Q: What does r²SCAN and HSE06 give for BiSr4O7 (space group P21) (remark: signs depend on the cell's orientation)?
A: The d34 coefficient is -0.6 pC/N and the d36 coefficient is -1.9 pC/N.

Task: estimate the r²SCAN result for sulvanite-type copper tantalum sulfide (space group P-43m) (remark: signs depend on the cell's orientation).
Answer: d14 coefficient -5.0 pC/N

Q: What does r²SCAN and HSE06 give for BaGeIrO6 (space group P312) (remark: signs depend on the cell's orientation)?
A: The d14 coefficient is 0.2 pC/N and the d22 coefficient is 3.0 pC/N.

Task: estimate the r²SCAN result for AlSiP (space group P3m1) (remark: signs depend on the cell's orientation).
Answer: d15 coefficient 0.1 pC/N, d22 coefficient -0.1 pC/N, d31 coefficient -0.1 pC/N and d33 coefficient 0.3 pC/N

Q: What does r²SCAN and HSE06 give for SnGeMoO6 (space group P42nm) (remark: signs depend on the cell's orientation)?
A: The d15 coefficient is -1.0 pC/N, the d31 coefficient is -0.1 pC/N and the d33 coefficient is 0.3 pC/N.

Task: estimate the r²SCAN+rVV10 and r²SCAN result for HgCuSI (space group Pna21) (remark: signs depend on the cell's orientation).
Answer: d15 coefficient 16.3 pC/N, d24 coefficient 20.2 pC/N, d31 coefficient -4.7 pC/N, d32 coefficient 5.0 pC/N and d33 coefficient 3.7 pC/N

Q: What does r²SCAN give for Ga2Se2S (space group Cc) (remark: signs depend on the cell's orientation)?
A: The d11 coefficient is 3.3 pC/N, the d12 coefficient is 3.0 pC/N, the d13 coefficient is -2.7 pC/N, the d15 coefficient is 2.9 pC/N, the d24 coefficient is 4.6 pC/N and the d26 coefficient is 0.1 pC/N.

Task: estimate the r²SCAN+rVV10 and r²SCAN result for Cd4MgS5 (space group I-4) (remark: signs depend on the cell's orientation).
Answer: d14 coefficient 10.8 pC/N, d15 coefficient 7.9 pC/N, d31 coefficient 4.0 pC/N and d36 coefficient 10.8 pC/N

Q: What does r²SCAN+U and HSE06 give for Cr2YSr3O8 (space group P1) (remark: signs depend on the cell's orientation)?
A: The d31 coefficient is 0.4 pC/N, the d32 coefficient is -0.2 pC/N, the d33 coefficient is -0.1 pC/N, the d34 coefficient is -0.4 pC/N, the d35 coefficient is -0.3 pC/N and the d36 coefficient is 0.9 pC/N.

Q: What does r²SCAN+rVV10 and HSE06 give for BiPdCe (space group F-43m) (remark: signs depend on the cell's orientation)?
A: The d14 coefficient is 4.8 pC/N.

Q: What does r²SCAN give for Ag3P11 (space group Cm) (remark: signs depend on the cell's orientation)?
A: The d31 coefficient is -1.2 pC/N, the d32 coefficient is 1.0 pC/N, the d33 coefficient is -0.7 pC/N and the d35 coefficient is 1.5 pC/N.

Q: What does r²SCAN give for gamma-CuBr (space group F-43m) (remark: signs depend on the cell's orientation)?
A: The d14 coefficient is 16.4 pC/N.
When it is measured, the piezoelectric coefficient d14 is 16 pC/N (zincblende).